Simulation summary

r2SCAN+rVV10 predicts that Sn$_3$F$_8$ (No. 14) has a phonon free energy F$_{ph}$(50 K) of 44 meV/atom, a phonon free energy F$_{ph}$(100 K) of 41 meV/atom, a phonon free energy F$_{ph}$(200 K) of 24 meV/atom, a phonon free energy F$_{ph}$(298 K) of -1 meV/atom, a phonon free energy F$_{ph}$(600 K) of -120 meV/atom and a phonon free energy F$_{ph}$(1000 K) of -336 meV/atom. DFT (r2SCAN) predicts that Y$_3$Mg$_2$RuIr$_2$Zn (No. 38) has a Mg-site V$_{zz}$ of -0.85 ×10²¹ V/m², an electric field gradient asymmetry η at the magnesium nucleus of 0.09, a magnitude of C$_Q$(Mg) of 4.10 MHz, a max. NQR freq. (Mg) of 1.23 MHz, a Ru-site V$_{zz}$ of 4.13 ×10²¹ V/m² and an electric field gradient asymmetry η at the ruthenium nucleus of 0.52.